Calculated properties

Tl₃InCr₂Cl₉ (space group P-3m1, trigonal) was studied in DFT-HSE06, where its calculated electronic band gap equals 0.00 eV. Within HSE06 with spin-orbit coupling, In₄SnSe₈ (space group R3m, rhombohedral) is found to have a calculated electronic band gap of 0.40 eV. Within DFT (LDA), Ge₂Hg₂STe₃ (space group P4/mmm, tetragonal) (using the Ge₂Sn₂STe₃ cell parameters) is found to have a calculated electronic band gap of 0.00 eV. Ba₂Ag₂ZrSe₄S (space group Cm, monoclinic) was studied in GW (G0W0 from r²SCAN), where its calculated electronic band gap equals 1.01 eV.